First-principles data

Within r²SCAN, AuScSi (space group P6̄m2, hexagonal) is found to have a vibrational free energy (50 K) of 36 meV/atom, a vibrational free energy (100 K) of 32 meV/atom, a vibrational free energy (200 K) of 15 meV/atom, a vibrational free energy (298 K) of -13 meV/atom, a vibrational free energy (600 K) of -140 meV/atom and a vibrational free energy (1000 K) of -367 meV/atom. Within r²SCAN, Pd₂VHf₂ (space group I4/mmm, tetragonal) is found to have a lattice constant a of 3.419 Å, a lattice constant c of 15.09 Å, a density of 11.69 g/cm³, a mean distance to the nearest neighbour of 2.785 Å, a mean distance from V to its 8 nearest neighbours of 2.920 Å and a mean distance from Hf to its 8 nearest neighbours of 2.835 Å. GaCr₃C₂ (space group P6₃/mmc, hexagonal) was studied in r²SCAN, where its energy of formation equals -0.06 eV per atom. Within r2SCAN + spin-orbit coupling, AlInTe₃ (space group P2₁/c, monoclinic) is found to have a valence spin splitting of 0.00 meV, a valence spin splitting coefficient α of 0.00 eV Å, a conduction spin splitting of 0.00 meV and a conduction spin splitting coefficient α of 0.00 eV Å.